formula  space group  theory  result
BaRhAs2  R-3m  PBEsol  cell volume (hexagonal axes, 12 atoms) 263.8 Å³
CsCl-type MnNi  -  PBEsol  unit cell volume (Z = 1) 23.65 Å³
Zr12Sn2RuTaO32  I-42m  r2SCAN  cell volume V (Z = 2) 1078 Å³; volume per atom 11.23 Å³
Hf2N2NbTi  Amm2  OFR2  cell volume (Z = 2) 167.3 Å³
CuK5Se3  P-62m  SevenNet-l3i5 (machine-learned potential)  unit cell volume (Z = 1) 320.6 Å³
F6PtZn  R-3  PBEsol  unit cell volume (hexagonal axes) 299.4 Å³; number of atoms in the cell 24
Ge2Si2TaTi  F222  PBEsol  unit cell volume (Z = 4) 356.2 Å³
AgAlScSn  Pmmm  HSE12s  volume of the unit cell (Z = 1) 78.49 Å³
CuHfZr4  P4/mmm  r2SCAN  unit cell volume (6 atoms) 126.8 Å³
As3Ga2In2P  C2  r2SCAN  volume of the conventional unit cell 396.2 Å³; number of atoms in the cell 16
Au2Cd  Cmcm  r2SCAN  conventional cell volume (Z = 4) 219.4 Å³
Sc2HfSiO4(AsO4)2  Imma  r2SCAN  cell volume V (Z = 4) 812.9 Å³
LiMgGaH6  C2  r2SCAN  volume of the unit cell 376.9 Å³; number of atoms in the cell 36
Br2Cl4Na2Te  I4/mmm  vdW-DF-cx  unit cell volume 527.9 Å³; number of atoms in the cell 18
Ti3C  Immm  r²SCAN+rVV10  conventional cell volume 116.0 Å³; number of formula units Z 2
Cd5S3Se2  I-4m2  SevenNet-l3i5 (machine-learned potential)  unit cell volume 552.9 Å³; number of atoms in the cell 20
NaNbO2S  P4/mmm  PET-OMat-S (machine-learned potential)  volume of the unit cell 79.50 Å³; number of atoms in the cell 5
lepidocrocite (iron oxyhydroxide)  Cmc2_1  r²SCAN+U+rVV10  cell volume 147.4 Å³; number of formula units Z 4
monoclinic CuF2  P21/c  vdW-DF3-opt2  unit-cell volume (Z = 2) 70.38 Å³; volume per atom 11.73 Å³
GeSnSTe  P4/mmm  MACE-MPA-0 (machine-learned potential)  unit cell volume (4 atoms) 105.4 Å³
Cd4STe3  P3m1  optB88-vdW  cell volume V 272.5 Å³; number of atoms in the cell 8
CHf2N2Nb  Imm2  optB88-vdW  conventional cell volume (12 atoms) 139.9 Å³
CaGaZn2  R-3m  optB86b-vdW  cell volume (hexagonal axes, 12 atoms) 245.8 Å³
AlIn5N4P2  Cm  PBE  conventional cell volume 430.4 Å³; number of formula units Z 2